Pb2Cd2Se2TeS (P4/mmm, no. 123) by PBEsol -> volume of the conventional unit cell 207.5 Å³, number of formula units Z 1
Li2NiBr5 (Cm, no. 8) by MACE-MPA-0 (machine-learned potential) -> volume of the unit cell 433.2 Å³, number of formula units Z 2
Mg30AlTiO32 (P4/mmm) by r2SCAN+U -> unit cell volume 597.1 Å³, number of formula units Z 1, volume per atom 9.330 Å³
YPtAu2 (I4/mmm, no. 139) by HSE06 -> unit-cell volume (8 atoms) 149.7 Å³
HfTaV2Ge2 (P4mm, no. 99) by r²SCAN -> conventional cell volume (6 atoms) 94.39 Å³
RaTiGe3O9 (P-6c2, no. 188) by r²SCAN -> unit cell volume 419.4 Å³, number of formula units Z 2
V3PtN (Pm-3m) by PBEsol -> unit cell volume 58.77 Å³, number of formula units Z 1
CaNi2In2 (C2/m, no. 12) by r2SCAN+rVV10 -> volume of the unit cell (Z = 2) 197.4 Å³, volume per atom 19.74 Å³